Calculated properties

CdAgAsO4 in Cmcm
functional: DFT-LDA
unit cell volume: 361.8 Å³
number of formula units Z: 4

cubic perovskite lead metastannate
functional: BLYP
conventional cell volume (5 atoms): 75.09 Å³

PbS2Sn in R-3m
functional: DFT (PBE)
volume of the unit cell (hexagonal axes, Z = 3): 311.9 Å³

Nb2TiRe in P2/m
functional: MACE-MPA-0 (machine-learned potential)
unit cell volume (Z = 1): 67.17 Å³

diiron silicide (Fe2Si) in P63/mmc
functional: DFT (PBEsol)
unit-cell volume (Z = 2): 64.89 Å³
volume per atom: 10.82 Å³

NiSbSi2 in P4/nmm
functional: r2SCAN+rVV10
unit cell volume (Z = 2): 132.2 Å³
volume per atom: 16.52 Å³

magnesium hexafluorotitanate (MgTiF6) in Fm-3m
functional: r2SCAN meta-GGA
conventional cell volume (Z = 4): 454.4 Å³
volume per atom: 14.20 Å³

Mg4O16S3Te in P-43m
functional: SevenNet-l3i5 (machine-learned potential)
cell volume V (24 atoms): 522.2 Å³

thortveitite-type chromium(II) diphosphate
functional: PET-OMat-S (machine-learned potential)
cell volume V: 268.8 Å³
number of atoms in the cell: 22
volume per atom: 12.22 Å³

AsGa3P2 in P3m1
functional: PET-MAD-S 1.6 (machine-learned potential)
conventional cell volume: 126.3 Å³
number of formula units Z: 1
volume per atom: 21.06 Å³

Bi2Ge2Te5 in Cm
functional: SevenNet-l3i5 (machine-learned potential)
conventional cell volume (18 atoms): 605.7 Å³

CoFeSi in Pnma
functional: r2SCAN meta-GGA
remark: doubtful
cell volume V (12 atoms): 132.3 Å³